{"formula": "GaMgTi", "sg": "P6_3/mmc", "xc": "r2SCAN+D3(BJ)-ATM", "cell volume [Å³]": 100.5, "number of atoms in the cell": 6}
{"formula": "Ge6Si3C", "sg": "I-4m2", "xc": "GFN1-xTB (tight binding)", "cell volume (Z = 2) [Å³]": 422.4, "volume per atom [Å³]": 21.12}
{"formula": "PtSnRb4Br12", "sg": "P-3m1", "xc": "GGA-PBE", "cell volume [Å³]": 721.5, "number of atoms in the cell": 18, "volume per atom [Å³]": 40.08}
{"formula": "sphalerite-type CdSe", "xc": "PET-OMat-S (machine-learned potential)", "cell volume (Z = 4) [Å³]": 239.2, "volume per atom [Å³]": 29.90}
{"formula": "AlHTe", "sg": "P2_1/c", "xc": "r2SCAN+rVV10", "cell volume [Å³]": 247.3, "number of atoms in the cell": 12}
{"formula": "AlAsS4", "sg": "Cmmm", "xc": "GGA-PBEsol", "cell volume (Z = 2) [Å³]": 227.7}
{"formula": "Al3BiTe3", "sg": "R-3m", "xc": "r2SCAN+rVV10", "cell volume (hexagonal axes) [Å³]": 1355, "number of formula units Z": 6}
{"formula": "Mo2NbHfS8", "sg": "P-6m2", "xc": "rev-vdW-DF2", "cell volume (Z = 1) [Å³]": 229.4}
{"formula": "Nb3B4", "sg": "Immm", "xc": "r2SCAN+rVV10+SOC", "cell volume [Å³]": 145.8, "number of formula units Z": 2}
{"formula": "LaY3Ni4", "sg": "Cm", "xc": "MACE-MPA-0 (machine-learned potential)", "cell volume (Z = 2) [Å³]": 334.5}
{"formula": "Ga2AlSb3", "sg": "I-4m2", "xc": "GGA-PBEsol", "cell volume [Å³]": 346.1, "number of formula units Z": 2}
{"formula": "CdIrSr2", "sg": "Cm", "xc": "optB88-vdW", "cell volume [Å³]": 277.0, "number of formula units Z": 2, "volume per atom [Å³]": 34.63}
{"formula": "GdTiTaO6", "sg": "P21/c", "xc": "r²SCAN", "cell volume [Å³]": 431.6, "number of formula units Z": 4, "volume per atom [Å³]": 11.99}
{"formula": "alpha-ZrNI", "xc": "r2SCAN+rVV10", "cell volume [Å³]": 145.6, "number of formula units Z": 2}
{"formula": "Pb2CaFeO4", "sg": "Pmmm", "xc": "SevenNet-0 (machine-learned potential)", "cell volume (8 atoms) [Å³]": 129.1}
{"formula": "W2GaCuO8", "sg": "P2", "xc": "MACE-MPA-0 (machine-learned potential)", "cell volume [Å³]": 136.9, "number of formula units Z": 1}